## PtSeS in P-3m1, No. 164
PBE+D3(BJ) results
unit cell volume: 110.5 Å³
number of formula units Z: 2

## MgPdBi in F-43m, No. 216
PET-OMAD-S (machine-learned potential) results
unit cell volume: 264.3 Å³
number of atoms in the cell: 12

## ferruccite (sodium fluoborate) in Cmcm, No. 63
PET-MAD-S 1.6 (machine-learned potential) results
unit cell volume: 277.7 Å³
number of atoms in the cell: 24
volume per atom: 11.57 Å³

## Mo2AlN in P-6m2
DFT (r2SCAN) results
conventional cell volume: 50.94 Å³
number of formula units Z: 1

## Ga5AlN6 in R3
DFT (PBEsol) results
cell volume V (hexagonal axes, Z = 3): 403.5 Å³

## Sc2ZrN3 in P-3m1, No. 164
DFT (r2SCAN) results
unit-cell volume (6 atoms): 69.54 Å³
volume per atom: 11.59 Å³

## AgAuAlAsS4 in P1, No. 1
HISS results
remark: doubtful: it relaxed to a cell whose proportions differ from the given one's by over 8%
conventional cell volume: 183.7 Å³
number of formula units Z: 1
volume per atom: 22.97 Å³

## Sn2AsSe4 in Cc, No. 9
r2SCAN+rVV10 results
conventional cell volume (Z = 4): 761.6 Å³

## Ta6Mo in C2/m, No. 12
DFT (PBEsol) results
unit cell volume (Z = 2): 241.9 Å³
volume per atom: 17.28 Å³

## Cd3Bi2 in Pn-3m, No. 224
DFT (PBEsol) results
unit cell volume (Z = 2): 327.1 Å³

## Fe2BiO in I41/amd, No. 141
DFT (r2SCAN) results
unit cell volume: 283.7 Å³
number of atoms in the cell: 16
volume per atom: 17.73 Å³

## BeCd2ZnTe4 in R3m, No. 160
MS0 results
conventional cell volume (hexagonal axes, 24 atoms): 718.3 Å³